First-principles data

| compound | space group | method | cell volume [Å³] | number of formula units Z |
|---|---|---|---|---|
| AlB5N4Sb2 | #156 | r²SCAN+rVV10 | 147.7 | 1 |
| Pb2TiHfO6 | #123 | MACE-MPA-0 (machine-learned potential) | 135.1 | 1 |